{"formula": "HfMg2N4Zr", "sg": "P2/m", "case": "n-type conduction", "xc": "HSE06 + SOC", "maximum power factor divided by relaxation time at 300 K [×10¹⁰ W/(m K² s)]": 10, "maximum power factor divided by relaxation time at 600 K [×10¹⁰ W/(m K² s)]": 29, "maximum power factor divided by relaxation time at 900 K [×10¹⁰ W/(m K² s)]": 52}
{"formula": "BaO9Si4", "sg": "P321", "xc": "DFT-r2SCAN", "maximum longitudinal piezoelectric coefficient e_33* [C/m²]": 0.01, "longitudinal piezoelectric d constant maximised over direction [pC/N]": 0.1, "maximum shear piezoelectric coefficient d [pC/N]": 0.3, "hydrostatic charge coefficient d_h (absolute value) [pC/N]": 0.0, "maximum longitudinal piezoelectric voltage coefficient g_33* [mV m/N]": 1.0, "largest squared thickness coupling factor [%]": 0.0}
{"formula": "Cs2Ni3Se4", "sg": "Fmmm", "xc": "r²SCAN+rVV10", "formation energy relative to the convex hull [meV/atom]": 0.0, "cohesive energy (E_coh) [eV/atom]": 3.79, "density [g/cc]": 5.38}
{"formula": "IrO4Ta", "sg": "I4_1md", "xc": "DFT-PBEsol", "remark": "without LO-TO splitting", "highest optical phonon frequency at Γ [cm⁻¹]": 848}
{"formula": "Hf2CoB2", "sg": "Cmmm", "xc": "DFT-r2SCAN", "interband imaginary permittivity ε″ at 0.5 eV": 34, "interband imaginary permittivity ε″ at 0.75 eV": 29, "interband imaginary permittivity ε″ at 1 eV": 18, "interband imaginary permittivity ε″ at 1.25 eV": 15, "interband imaginary permittivity ε″ at 1.5 eV": 14, "interband imaginary permittivity ε″ at 2 eV": 13}
{"formula": "Au4Li2Pd", "sg": "Immm", "xc": "DFT-r2SCAN", "formation energy per atom [eV/atom]": -0.38}
{"formula": "Cu(NH3)2CO3", "sg": "P21/c", "xc": "r²SCAN+rVV10", "closest N–H contact distance [Å]": 1.02, "closest C–O contact distance [Å]": 1.26, "closest Cu–N contact distance [Å]": 1.97}
{"formula": "La8In3Ga", "sg": "Cmc21", "xc": "DFT-r2SCAN", "mean atoms-in-molecules (AIM) basin volume for La [Å³]": 28.7, "mean atoms-in-molecules (AIM) basin volume for In [Å³]": 40.6, "mean atoms-in-molecules (AIM) basin volume for Ga [Å³]": 35.0}
{"formula": "CoNb2", "sg": "I4/mmm", "xc": "DFT-PBEsol", "lowest zone-center optical phonon frequency (negative if imaginary) [cm⁻¹]": 143.9}
{"formula": "AsCa2Cl3Yb", "sg": "P4/mmm", "xc": "r²SCAN+rVV10 shifted to the HSE06 gap", "calculated E_onset − E_g [eV]": 0.00, "direct-transition absorption onset at α = 10 × 10⁴ cm⁻¹ [eV]": 1.84, "optical absorption coefficient for vertical transitions at a wavelength of 589 nm [per μm]": 22, "photovoltaic efficiency limit of a 0.5 μm film from direct optical transitions [%]": 27.1}
{"formula": "beryllium diphosphide (BeP2)", "sg": "P2_1/c", "case": "300 K", "xc": "DFT-r2SCAN", "lattice thermal conductivity along the a axis [W/(m K)]": 66, "κ_ph ∥ b [W/(m K)]": 83, "c-axis phonon thermal conductivity k_ph [W/(m K)]": 100}
{"formula": "Mn2Pd3Pt2", "sg": "C2/m", "xc": "DFT-r2SCAN", "V/N [Å3/atom]": 14.9}
{"formula": "NaCuPuCl6", "sg": "P-31c", "xc": "r²SCAN+U+rVV10", "total magnetic moment per atom [μ_B/atom]": 0.44}
{"formula": "CdHgMg2Te4", "sg": "Amm2", "xc": "DD-RSH-CAM", "calculated largest eigenvalue gap in the neighborhood of the Fermi level [eV]": 1.940, "calculated energy of the lowest unoccupied state relative to the highest occupied state [eV]": 1.940}
{"formula": "B4Mo2Zr", "sg": "Immm", "case": "(010) surface, film thickness 8.2 Å", "xc": "DFT-PBEsol", "D(E) averaged from about 0.2 eV below to about 0.2 eV above E_F [states/eV per atom]": 0.484}
{"formula": "Si2BAs", "sg": "I-42d", "case": "holes", "xc": "r²SCAN + SOC", "remark": "The undoped crystal's own electrons and holes change the coefficient by 10 μV/K or more up to 10¹⁸ per cm³ at 300 K, up to 10¹⁹ at 600 K and up to 10²⁰ at 900 K, and the second set's often at heavier doping and lower temperature too. Those values hang on the gap, and on giving electrons and holes the same relaxation time. r2SCAN usually makes a gap too narrow. HSE06 gives these bands a gap of 0.58 eV", "maximum power factor divided by relaxation time at 300 K [×10¹⁰ W/(m K² s)]": 12, "maximum power factor divided by relaxation time at 600 K [×10¹⁰ W/(m K² s)]": 41, "maximum power factor divided by relaxation time at 900 K [×10¹⁰ W/(m K² s)]": 78}